DFT results

[AM05] WC-type NbN in P-6m2: unit cell volume = 21.35 Å³, number of atoms in the cell = 2
[r2SCAN] orthorhombic In2MgO4 in Imma: unit cell volume (Z = 4) = 351.1 Å³
[HSE06] tetragonal AlSc2CaO in P4/mmm: unit cell volume = 91.50 Å³, number of atoms in the cell = 5, volume per atom = 18.30 Å³
[MACE-MPA-0 (machine-learned potential)] Hf2NiAl3 in R-3m: unit cell volume (hexagonal axes) = 295.0 Å³, number of formula units Z = 3
[PBEsol] tetragonal SnK2F4 in I4/mmm: unit cell volume = 290.9 Å³, number of formula units Z = 2
[r2SCAN] tetragonal In5RhY in P4/mmm: unit cell volume (Z = 1) = 159.7 Å³
[r2SCAN] tetragonal PbPd5P in P4/mmm: unit cell volume = 112.8 Å³, number of formula units Z = 1
[PBEsol] tetragonal Pt6WNb in P4/mmm: unit cell volume = 122.1 Å³, number of formula units Z = 1, volume per atom = 15.26 Å³
[r2SCAN+rVV10] Ag2ZnSnSe2S2 in C2: unit cell volume (16 atoms) = 385.8 Å³
[r2SCAN+rVV10] rhombohedral RhPt3Se8 in R-3m: unit cell volume (hexagonal axes) = 783.7 Å³, number of formula units Z = 3, volume per atom = 21.77 Å³
[PBEsol] tetragonal Sn2Y2Ba2O in I4/mmm: unit cell volume = 409.7 Å³, number of formula units Z = 2
[r2SCAN] triclinic TcY6CaSi8O28 in P1: unit cell volume = 554.4 Å³, number of formula units Z = 1, volume per atom = 12.60 Å³